DFT (r2SCAN) gives Y2ZnAl2 (Immm) a formation enthalpy of -0.42 eV atom⁻¹.
DFT (r2SCAN) gives Rb2BaCu2H6 (C2/m) a formation enthalpy of -0.22 eV atom⁻¹.
DFT (r2SCAN) gives K2Ti4O9 (C2/m) a formation enthalpy of -3.12 eV atom⁻¹.
DFT (r2SCAN) gives Ba3Al2Ge3 (Pnma) a formation enthalpy of -0.53 eV atom⁻¹.
RPA@PBEsol gives CoNi3Mn2 (P3m1) (remark: doubtful: it includes the strain energy of another functional's geometry) a formation enthalpy of 0.03 eV atom⁻¹.
r2SCAN+SOC gives Ba2Cd2Au4ZnCu (C222) a formation enthalpy of -0.47 eV atom⁻¹.
DFT (r2SCAN) predicts that Hf2SnC MAX phase has a formation enthalpy of -0.83 eV atom⁻¹.
r2SCAN+rVV10 predicts that C15H11N5O (P-1) has a formation enthalpy of 0.08 eV atom⁻¹.
DFT (r2SCAN) predicts that Zr3Zn2 (P4/mmm) has a formation enthalpy of -0.24 eV atom⁻¹.
r2SCAN+U gives NaV4O8 (C2/m) a formation enthalpy of -2.47 eV atom⁻¹.
DFT (r2SCAN) gives Cr2InGaO6 (Pm) a formation enthalpy of -2.06 eV atom⁻¹.
DFT (r2SCAN) gives ordered Ba0.5Ca0.5Si (Pmc21) a formation enthalpy of -0.50 eV atom⁻¹.
r2SCAN+rVV10 predicts that SiMnSe4 (C2/m) has a formation enthalpy of -0.55 eV atom⁻¹.
r2SCAN+D3(BJ) predicts that P2TeS8 (C2/m) has a formation enthalpy of -0.14 eV atom⁻¹.
PET-OMat-S (machine-learned potential) gives Ga3NP2 (P3m1) a formation enthalpy of -0.24 eV atom⁻¹.
DFT (r2SCAN) predicts that NdRuSi2 (P21/m) has a formation enthalpy of -0.90 eV atom⁻¹.